1. C8H8O14P2Sn4 in P2_1/c: r2SCAN+rVV10 elastic stiffness C46 5.0 GPa